DFT results

DFT-HSE06 run on BeZnSeTe in R3m finished: volume of the conventional unit cell (hexagonal axes) = 272.3 Å³, number of formula units Z = 3, volume per atom = 22.69 Å³
MACE-MPA-0 (machine-learned potential) run on tetragonal Ti2Si3C5 in I-4m2 finished: volume of the conventional unit cell (Z = 2) = 231.6 Å³